Simulation summary

Sn₂In₃CoLa₃ (space group P6̄2m) by DFT (r2SCAN) => Co quadrupolar coupling constant CQ (absolute value) 71.8 MHz, frequency of the uppermost Co NQR line 15.4 MHz, indium electric field gradient (Vzz) -11.4 ×10²¹ V/m², In-site field-gradient asymmetry parameter 0.27, In quadrupolar coupling constant CQ (absolute value) 213 MHz, frequency of the uppermost In NQR line 35.4 MHz
CrTa₂Ti (space group P4/mmm) by DFT (r2SCAN) => Ta quadrupolar coupling constant CQ (absolute value) 251 MHz, frequency of the uppermost Ta NQR line 53.9 MHz, chromium electric field gradient (Vzz) 0.44 ×10²¹ V/m², Cr-site field-gradient asymmetry parameter 0.00, Cr quadrupolar coupling constant CQ (absolute value) 1.60 MHz, frequency of the uppermost Cr NQR line 0.798 MHz
ThNa₂F₆ (space group P321) by DFT (r2SCAN) => Th quadrupolar coupling constant CQ (absolute value) 108 MHz, frequency of the uppermost Th NQR line 32.3 MHz
AgRb₂CsS₂ (space group Pnnm) by r2SCAN+rVV10 => Rb quadrupolar coupling constant CQ (absolute value) 8.55 MHz, frequency of the uppermost Rb NQR line 4.38 MHz, silver electric field gradient (Vzz) -25.4 ×10²¹ V/m², Ag-site field-gradient asymmetry parameter 0.02, sulfur electric field gradient (Vzz) 7.35 ×10²¹ V/m², S-site field-gradient asymmetry parameter 0.02